DFT results

r2SCAN with HSE06 band edges gives the interface between crystalline AgAl and Al2O3, with 2 O/nm² at the interface (remark: a learned potential made the glass; doubtful) a hole barrier of 4.48 eV. r2SCAN+rVV10 with HSE06 band edges predicts that monolayer PbI2 on AuIn2(111) (remark: this method failed a lab check: a barrier's change between two contacts, against spectra) has a hole barrier of 2.61 eV. r2SCAN+rVV10 with HSE06 band edges predicts that P-6m2 MoC(10-11) on P4/nmm BiOF(001) (remark: this method failed a lab check: a barrier's change between two metals on one substrate) has a hole barrier of 4.09 eV. r2SCAN with hybrid band edges predicts that the interface between Be0.7La0.3O1.15 and 4H-SiC (remark: a learned potential made the glass) has a hole barrier of 2.023 eV. r2SCAN with HSE06 band edges predicts that the interface between largely disordered Cd3Al and Al2O3, with 4.5 O/nm² at the interface (remark: a learned potential made the glass; doubtful) has a hole barrier of 3.758 eV. r2SCAN with HSE06 band edges gives the interface between Au and Al2O3 (remark: a learned potential made the glass; doubtful) a hole barrier of 3.17 eV. r2SCAN with HSE06 band edges gives the interface between CdNi and HfO2 (remark: a learned potential made the glass; doubtful) a hole barrier of 4.03 eV. r2SCAN with HSE06 band edges predicts that the interface between crystalline Ir3Pt and Al2O3, with 4.5 O/nm² at the interface (remark: a learned potential made the glass; doubtful) has a hole barrier of 2.291 eV. r2SCAN with HSE06 band edges predicts that the interface between Al3Ir and HfO2 (remark: a learned potential made the glass; doubtful) has a hole barrier of 4.319 eV. r2SCAN with HSE06 band edges predicts that the interface between largely disordered Mg and HfSiO4, with 7 O/nm² at the interface (remark: a learned potential made the glass; doubtful) has a hole barrier of 4.897 eV. r2SCAN with HSE06 band edges gives the interface between Pt and ZrO2 (remark: a learned potential made the glass; doubtful) a hole barrier of 2.82 eV. r2SCAN with HSE06 band edges predicts that the interface between Be3Al and ZrO2 (remark: a learned potential made the glass; doubtful) has a hole barrier of 4.268 eV. r2SCAN+rVV10 with HSE06 band edges gives a Ni2Ge(100) [Pnma] contact to BiVO4(010) [C2/c] (remark: this method failed a lab check: a barrier's change between two metals on one substrate) a hole barrier of 2.81 eV. r2SCAN with HSE06 band edges predicts that the interface between MoTi and HfO2 (remark: a learned potential made the glass; doubtful) has a hole barrier of 4.183 eV. r2SCAN with hybrid band edges gives the interface between Sr0.7Al0.3O0.84N0.21 and 4H-SiC (remark: a learned potential made the glass) a hole barrier of 0.613 eV. r2SCAN with HSE06 band edges gives crystalline Ta3Ag on amorphous Al2O3 with 7 O/nm² between them (remark: a learned potential made the glass; doubtful) a hole barrier of 4.089 eV. r2SCAN with HSE06 band edges predicts that the interface between Y3Ti and Al2O3 (remark: a learned potential made the glass; doubtful) has a hole barrier of 4.973 eV. r2SCAN with HSE06 band edges gives the interface between crystalline WAlN2 and ZrO2, with 4.5 O/nm² at the interface (remark: a learned potential made the glass; doubtful) a hole barrier of 3.881 eV. r2SCAN with hybrid band edges gives the interface between SixSn1−xO2 (x = 0.7) and 4H-SiC (remark: a learned potential made the glass) a hole barrier of 3.12 eV. r2SCAN with HSE06 band edges gives crystalline Mo3Hf on amorphous HfO2 (remark: a learned potential made the glass; doubtful) a hole barrier of 4.029 eV. r2SCAN with hybrid band edges predicts that the interface between La0.9Ca0.1O1.24N0.14 and GaN (remark: a learned potential made the glass) has a hole barrier of -0.42 eV. r2SCAN with HSE06 band edges gives the interface between NiOs and Al2O3 (remark: a learned potential made the glass; doubtful) a hole barrier of 3.87 eV. r2SCAN+rVV10 with HSE06 band edges gives monolayer BiOCl on Au(111) (remark: this method failed a lab check: a barrier's change between two contacts, against spectra) a hole barrier of 3.399 eV. r2SCAN with HSE06 band edges predicts that the interface between largely disordered Ru3Pb and Al2O3, with 4.5 O/nm² at the interface (remark: a learned potential made the glass; doubtful) has a hole barrier of 3.103 eV.